DFT results

r2SCAN meta-GGA predicts that FeCo2Sn3 (space group Pmma) has an energy of formation of 0.07 eV/atom.
r2SCAN meta-GGA gives Ga-Sn-Zn-O glass (cation ratio Ga:Sn:Zn = 36:35:29) (remark: a learned potential made the glass) a static dielectric constant of 13.063.
r²SCAN and r²SCAN+rVV10 gives orthorhombic Au₃NbTe₂Se₂ (space group Cmm2, No. 35) (remark: signs depend on the cell's orientation) a Pockels coefficient (r42) of 2.35 pm/V, a Pockels coefficient (r23) of 2.08 pm/V, a Pockels coefficient (r13) of -1.33 pm/V, a Pockels coefficient (r33) of -0.97 pm/V and a Pockels coefficient (r51) of -0.51 pm/V.
r²SCAN+rVV10 gives monoclinic Cu₂Ga₂Se₇Cl₈ (space group C2/c, No. 15) a quadrupole coupling size (Ga) of 18.3 MHz and a highest NQR line (Ga) of 10.4 MHz.
r²SCAN+rVV10 predicts that monoclinic Y₂NBr₂Cl (space group C2/m, No. 12) (at T = 600 K) has a lattice thermal conductivity (a) of 0.73 W/(m K), a lattice thermal conductivity (b) of 3.4 W/(m K) and a lattice thermal conductivity (c) of 1.2 W/(m K).
HSE06 hybrid DFT gives rhombohedral Cs₂Zr(BO₃)₂ (space group R-3m, No. 166) a calculated least direct gap of 5.19 eV and a calculated band gap with spin-orbit coupling of 5.19 eV.
r2SCAN meta-GGA predicts that orthorhombic LaNbO₄ (space group Cmc2₁, No. 36) has a powder d of 6.28 pm/V, a largest d with pump and harmonic polarised alike of 9.21 pm/V and a Miller ratio of 0.098 pm/V.
r2SCAN meta-GGA predicts that monoclinic Ag₅Nb₈O₂₄ (space group P2/m, No. 10) has an energy of formation of -2.14 eV/atom.
r2SCAN meta-GGA gives MgScAlS4 (space group Imma) a field gradient Vzz (Mg) of 0.54 ×10²¹ V/m², a field gradient's asymmetry (Mg) of 0.39, a quadrupole coupling size (Mg) of 2.58 MHz, a highest NQR line (Mg) of 0.754 MHz, a field gradient Vzz (Sc) of 1.48 ×10²¹ V/m² and a field gradient's asymmetry (Sc) of 0.55.
r²SCAN+U gives a neutral Zr vacancy in CrZrF6 (space group I4/mmm) (Zr-rich) a change of net moment of 1.9 μB.
r2SCAN meta-GGA gives SrAuSi (space group P213) a field gradient Vzz (Sr) of 1.69 ×10²¹ V/m², a field gradient's asymmetry (Sr) of 0.00, a quadrupole coupling size (Sr) of 12.4 MHz and a highest NQR line (Sr) of 2.07 MHz.
HSE06 hybrid DFT gives the vacancy-P pair (V_Ga–P_N) in wurtzite GaN (space group P6₃mc, No. 186) (remark: P_N–v_Ga can rearrange into a lower defect) a net spin moment (charge -1) of 0 μB, a net spin moment (charge -2) of 1 μB and a net spin moment (charge -3) of 0 μB.
r2SCAN meta-GGA gives monoclinic Sr₂Mg(BO₃)₂ (space group C2/m, No. 12) a field gradient Vzz (Sr) of 5.80 ×10²¹ V/m², a field gradient's asymmetry (Sr) of 0.03, a quadrupole coupling size (Sr) of 42.7 MHz, a highest NQR line (Sr) of 7.12 MHz, a field gradient Vzz (Mg) of 0.96 ×10²¹ V/m² and a field gradient's asymmetry (Mg) of 0.68.
MACE-MPA-0 (machine-learned potential) predicts that rhombohedral CaNi₄Ga₃ (space group R-3m, No. 166) has a bulk modulus of 90 GPa.
r²SCAN + SOC predicts that holes in SrCaAgBi (space group F-43m) (remark: The undoped crystal's own electrons and holes change the coefficient by 10 μV/K or more up to 10¹⁹ per cm³ at 300 K, up to 10²⁰ at 600 K and up to 10²⁰ at 900 K, and the second set's often at heavier doping and lower temperature too. Those values, of which some even have their sign reversed, hang on the gap, and on giving electrons and holes the same relaxation time. r2SCAN usually makes a gap too narrow. HSE06 gives these bands a gap of 0.05 eV) has a Seebeck coefficient at 900 K (doping 1e+18 per cm³) of -29 μV/K, a Seebeck coefficient at 900 K (doping 1e+19 per cm³) of -21 μV/K, a Seebeck coefficient at 900 K (doping 1e+20 per cm³) of 48 μV/K and a Seebeck coefficient at 900 K (doping 1e+21 per cm³) of 89 μV/K.
DFT-LDA gives tetragonal V₇Ge (space group I4/mmm, No. 139) (remark: doubtful: it includes the strain energy of another functional's geometry) an energy of formation of -0.13 eV/atom.
r2SCAN meta-GGA predicts that monoclinic K₂La₄Cu₄S₉ (space group C2/m, No. 12) has a nearest neighbours (Cu–S) of 2.26 Å, a nearest neighbours (La–S) of 2.80 Å and a nearest neighbours (K–S) of 3.25 Å.
r²SCAN + SOC predicts that orthorhombic YAlO₃ (space group Imma, No. 74) has a valence spin splitting of 0.00 meV, a valence spin splitting coefficient α of 0.00 eV Å, a conduction spin splitting of 0.00 meV and a conduction spin splitting coefficient α of 0.00 eV Å.
r2SCAN meta-GGA predicts that tetragonal Hf₆ZnAl (space group P4/mmm, No. 123) has a permittivity at 633 nm (ε1) of -0.48 and a permittivity at 633 nm (ε2) of 27.
DFT (PBEsol) predicts that the (001) facet of orthorhombic DyAlO₃ (t_film = 10.3 Å) (remark: doubtful) has a surface energy of 1.63 J/m2.
MACE-MPA-0 (machine-learned potential) gives tetragonal Ba₂TaO₄ (space group I4/mmm, No. 139) (at 2 gigapascals) a volume of 16.5 Å³/atom.
DFT (PBEsol) predicts that rhombohedral ZnSnN₂ (space group R3m, No. 160) has a density of 6.507 g/cm³, a mean distance to the nearest neighbour of 2.039 Å, a lattice constant a of 3.383 Å, a lattice constant c of 16.38 Å and a mean distance from the Sn site to its 4 nearest neighbours of 2.092 Å.
r2SCAN meta-GGA predicts that CsMnO4 (space group Pnma) has a bulk over shear modulus of 2.43, a longitudinal sound speed of 2.65 km/s, a transverse sound speed of 1.36 km/s, a mean sound speed of 1.53 km/s, a Debye temperature of 170 K and a minimum lattice thermal conductivity of 0.42 W/(m K).
r²SCAN + SOC gives hole transport in tetragonal AgCuZnSnSe₄ (space group I-4, No. 82) (remark: The undoped crystal's own electrons and holes change the coefficient by 10 μV/K or more up to 10¹⁸ per cm³ at 300 K, up to 10¹⁹ at 600 K and up to 10²⁰ at 900 K, and the second set's often at heavier doping and lower temperature too. Those values, of which some even have their sign reversed, hang on the gap, and on giving electrons and holes the same relaxation time. r2SCAN usually makes a gap too narrow. HSE06 gives these bands a gap of 0.75 eV) a highest power factor over relaxation time (300 K) of 13 ×10¹⁰ W/(m K² s), a highest power factor over relaxation time (600 K) of 39 ×10¹⁰ W/(m K² s) and a highest power factor over relaxation time (900 K) of 61 ×10¹⁰ W/(m K² s).
DD-r²SCANH predicts that Br replacing O (6-fold site) in cubic Sr₆HfO₈ (space group Fm-3m, No. 225) (12.5% Br substitution) has a calculated widest gap near the Fermi level of 2.418 eV, a calculated gap between filled and empty levels of 1.576 eV, a net spin moment of the cell of 1 μB and a largest spin moment on one atom of 0.021 μB.
r2SCAN meta-GGA predicts that the (331) surface of half-Heusler LiCaAs (space group F-43m) (remark: may be polar) has a surface energy of 0.68 J/m2.
r2SCAN meta-GGA predicts that orthorhombic Ca₃Ga₂P₄ (space group Pnnm, No. 58) has a rms displacement at 298 K (P, a) of 0.099 Å, a rms displacement at 298 K (P, b) of 0.082 Å and a rms displacement at 298 K (P, c) of 0.080 Å.
r2SCAN meta-GGA predicts that tetragonal CsSn₄O₈ (space group I4/m, No. 87) has a reflectance (450 nm) of 7 %, a reflectance (550 nm) of 4 %, a reflectance (633 nm) of 2 % and a reflectance (650 nm) of 2 %.
HSE06 + SOC gives zinc-blende CdTe (space group F-43m) a undoped Seebeck coefficient (900 K) of -464 μV/K.
HSE06 hybrid DFT gives rhombohedral BiGaO₃ (space group R-3, No. 148) a calculated layer band gap of 4.49 eV.
phonons at Γ and the response to a field (r²SCAN) predicts that monoclinic Cd₂Si₂BiAs₃ (space group C2, No. 5) has a static permittivity, as AMSET was given it of 17.4 and a polar phonon's effective energy of 18 meV.
r2SCAN meta-GGA gives rhombohedral ScMg₂Au₄Zn (space group R-3m, No. 166) a mean Bader charge (Sc) of 1.67 e, a mean Bader charge (Mg) of 1.62 e, a mean Bader charge (Au) of -1.35 e and a mean Bader charge (Zn) of 0.50 e.